{"compound": "tetragonal In₂GaAlSb₄", "space_group": "No. 121", "method": "PBEsol", "cell volume [Å³]": 505.8, "number of formula units Z": 2}
{"compound": "rhombohedral Cu₂CrTi₃(PO₄)₆", "space_group": "No. 146", "method": "r2SCAN+U", "cell volume (hexagonal axes, 108 atoms) [Å³]": 1311}